Computed values

According to DFT (r2SCAN), Ti5Co4Rh (P4/mmm) has a mean atoms-in-molecules (AIM) basin volume for Ti of 9.8 Å3, a mean atoms-in-molecules (AIM) basin volume for Co of 16.8 Å3 and a mean atoms-in-molecules (AIM) basin volume for Rh of 20.0 Å3.
At the r2SCAN+rVV10 level, La3YBi4 (Cmmm, No. 65) shows a mean atoms-in-molecules (AIM) basin volume for La of 24.9 Å3, a mean atoms-in-molecules (AIM) basin volume for Y of 18.4 Å3 and a mean atoms-in-molecules (AIM) basin volume for Bi of 46.9 Å3.
At the DFT (r2SCAN) level, Sc5Ga2Ge2 (Cmce, No. 64) shows a mean atoms-in-molecules (AIM) basin volume for Sc of 12.3 Å3, a mean atoms-in-molecules (AIM) basin volume for Ga of 28.2 Å3 and a mean atoms-in-molecules (AIM) basin volume for Ge of 32.1 Å3.
According to DFT (r2SCAN), CaGaTaO5 (C2/c, No. 15) has a mean atoms-in-molecules (AIM) basin volume for Ca of 12.7 Å3, a mean atoms-in-molecules (AIM) basin volume for Ga of 8.7 Å3, a mean atoms-in-molecules (AIM) basin volume for Ta of 8.8 Å3 and a mean atoms-in-molecules (AIM) basin volume for O of 14.7 Å3.
According to DFT (r2SCAN), Mg13Co (C2/m, No. 12) has a mean atoms-in-molecules (AIM) basin volume for Mg of 15.6 Å3 and a mean atoms-in-molecules (AIM) basin volume for Co of 80.9 Å3.
According to r2SCAN+U, CaNiCoO(PO4)2 (Pm, No. 6) has a mean atoms-in-molecules (AIM) basin volume for Ca of 12.2 Å3, a mean atoms-in-molecules (AIM) basin volume for Ni of 8.7 Å3, a mean atoms-in-molecules (AIM) basin volume for Co of 7.5 Å3, a mean atoms-in-molecules (AIM) basin volume for P of 2.8 Å3 and a mean atoms-in-molecules (AIM) basin volume for O of 14.5 Å3.
According to r2SCAN+U, K3V2MoO8 (P-3m1) has a mean atoms-in-molecules (AIM) basin volume for K of 18.5 Å3, a mean atoms-in-molecules (AIM) basin volume for V of 7.5 Å3, a mean atoms-in-molecules (AIM) basin volume for Mo of 12.1 Å3 and a mean atoms-in-molecules (AIM) basin volume for O of 16.1 Å3.
According to DFT (r2SCAN), BiAlO3 (C2/c, No. 15) has a mean atoms-in-molecules (AIM) basin volume for Bi of 16.1 Å3, a mean atoms-in-molecules (AIM) basin volume for Al of 3.2 Å3 and a mean atoms-in-molecules (AIM) basin volume for O of 11.9 Å3.
According to r2SCAN+rVV10, K2TlIrBr6 (R-3) has a mean atoms-in-molecules (AIM) basin volume for K of 23.7 Å3, a mean atoms-in-molecules (AIM) basin volume for Tl of 31.2 Å3, a mean atoms-in-molecules (AIM) basin volume for Ir of 16.5 Å3 and a mean atoms-in-molecules (AIM) basin volume for Br of 37.5 Å3.
According to DFT (r2SCAN), Pd9PtZn2 (P4/mmm, No. 123) has a mean atoms-in-molecules (AIM) basin volume for Pd of 15.2 Å3, a mean atoms-in-molecules (AIM) basin volume for Pt of 16.9 Å3 and a mean atoms-in-molecules (AIM) basin volume for Zn of 11.1 Å3.
According to DFT (r2SCAN), MnCr2Se3S (Cm) has a mean atoms-in-molecules (AIM) basin volume for Mn of 11.9 Å3, a mean atoms-in-molecules (AIM) basin volume for Cr of 10.4 Å3, a mean atoms-in-molecules (AIM) basin volume for Se of 27.1 Å3 and a mean atoms-in-molecules (AIM) basin volume for S of 25.0 Å3.
At the DFT (r2SCAN) level, CaMg4Zn2 (R-3m, No. 166) shows a mean atoms-in-molecules (AIM) basin volume for Ca of 16.1 Å3, a mean atoms-in-molecules (AIM) basin volume for Mg of 10.6 Å3 and a mean atoms-in-molecules (AIM) basin volume for Zn of 48.9 Å3.